First-principles data

Formula & Space group & Theory & Percent change of axes for 1 percent of volume (a) & Percent change of axes for 1 percent of volume (c) \\
\hline
rhombohedral Bi$_2$Ge$_3$Te$_6$ & R3m, no. 160 & r2SCAN+rVV10 & 0.18 & 0.64 \\